Calculations on CdPbPSb [R3m] with DFT-PBEsol yield a unit cell volume (hexagonal axes, 12 atoms) of 378.1 Å³.
With DFT-r2SCAN, we obtain for Co2CrAl [P4/mmm, tetragonal] a cell volume (4 atoms) of 45.64 Å³.
Calculations on CsSrCl3 [Cmcm, orthorhombic] with DFT-PBEsol yield a cell volume V (20 atoms) of 664.0 Å³ and a volume per atom of 33.20 Å³.
With SevenNet-l3i5 (machine-learned potential), we obtain for Ba2NbSnO6 [P4/mmm, tetragonal] a unit cell volume of 146.9 Å³ and a number of atoms in the cell of 10.
With MACE-MPA-0 (machine-learned potential), we obtain for Cs2InAlH6 [Fm-3m, cubic] a conventional cell volume of 704.7 Å³, a number of formula units Z of 4 and a volume per atom of 17.62 Å³.
Calculations on K3In2Cl5 [I4/mmm, tetragonal] with PET-OMat-S (machine-learned potential) yield a unit-cell volume (Z = 2) of 659.9 Å³.
Calculations on Zr2Rh2BiSb [R3m, rhombohedral] with MACE-MPA-0 (machine-learned potential) yield a unit cell volume (hexagonal axes) of 388.9 Å³ and a number of formula units Z of 3.
Calculations on cubic perovskite KMgF3 [Pm-3m, cubic] with RPBE yield a cell volume (5 atoms) of 70.48 Å³.
With AM05, we obtain for wurtzite-stannite Cu2CdGeS4 [Pmn21, orthorhombic] a unit-cell volume (Z = 2) of 311.5 Å³.
Calculations on WO2F [Pc, monoclinic] with r2SCAN+U yield a cell volume (16 atoms) of 231.8 Å³ and a volume per atom of 14.49 Å³.
With RPBE, we obtain for CrAu4 [I4/m, tetragonal] a cell volume (10 atoms) of 182.9 Å³.
Calculations on FeNi4 [Immm, orthorhombic] with DFT-PBEsol yield a cell volume V (10 atoms) of 105.4 Å³ and a volume per atom of 10.54 Å³.
Calculations on Cs3U3SnS8 [R-3m, rhombohedral] with r2SCAN+rVV10 yield a volume of the conventional unit cell (hexagonal axes) of 1411 Å³, a number of formula units Z of 3 and a volume per atom of 31.36 Å³.
With optPBE-vdW, we obtain for Ti6PdAu [Pm-3, cubic] a cell volume V of 132.0 Å³ and a number of atoms in the cell of 8.
Calculations on CaIn2GeO6 [R-3, rhombohedral] with MACE-MPA-0 (machine-learned potential) yield a cell volume V (hexagonal axes, 30 atoms) of 416.4 Å³ and a volume per atom of 13.88 Å³.
Calculations on NpPd2Ge2 [I4/mmm, tetragonal] with DFT-PBE yield a unit cell volume of 187.1 Å³ and a number of formula units Z of 2.
With DFT-PBE, we obtain for NbVO5 [P2/m, monoclinic] a cell volume of 224.3 Å³ and a number of atoms in the cell of 14.
Calculations on Fe4IrPtSi2 [P-4m2, tetragonal] with DFT-r2SCAN yield a unit cell volume of 99.68 Å³, a number of formula units Z of 1 and a volume per atom of 12.46 Å³.
Calculations on corundum-type Mg4Ta2O9 [P-3c1, trigonal] with PBE0 yield a volume of the conventional unit cell (Z = 2) of 322.8 Å³.
With DFT-r2SCAN, we obtain for Ta3WNi4B4 [Pmm2, orthorhombic] a unit cell volume (Z = 1) of 129.8 Å³.
With r2SCAN+rVV10, we obtain for Ba5Bi3F [I4/mcm, tetragonal] a unit cell volume (Z = 4) of 1411 Å³.
Calculations on GeSiO4 [P21, monoclinic] with DFT-PBEsol yield a cell volume V of 177.2 Å³ and a number of formula units Z of 2.
With DFT-r2SCAN, we obtain for TiRu2PtAl2 [Cmmm] a volume of the unit cell of 167.0 Å³, a number of atoms in the cell of 12 and a volume per atom of 13.92 Å³.
Calculations on UNi8 [I4/mmm, tetragonal] with DFT-r2SCAN yield a unit-cell volume of 209.5 Å³ and a number of formula units Z of 2.